Computed values

Boltzmann equation in r2SCAN+rVV10 run on Be5PoTe4 (R3m), temperature: 300 finished: isotropically averaged lattice contribution to the thermal conductivity at 300 K (vdW-corrected r2SCAN) = 42.1 W/(m K), r2SCAN BTE phonon thermal conductivity κph in the direction of poorest heat conduction at 300 K = 22.29 W/(m K), lattice thermal conductivity anisotropy ratio κ_max/κ_min at 300 K (BTE, r2SCAN) = 2.34, mean relative spectral width of the phonon modes at 300 K from Boltzmann transport theory at the r²SCAN level = 0.26 %, relative coherence contribution to the lattice thermal conductivity at 300 K (BTE, r2SCAN) = 0.30 %
r2SCAN+rVV10 run on Tl(0001)/anti-CdI2-type Ta2C(01−11) interface finished: W_sep = 1.74 J/m², work of adhesion (capped at twice the metal surface energy) = 0.938 J/m², angle of contact = 0 degrees, interlayer distance at the interface = 2.53 Å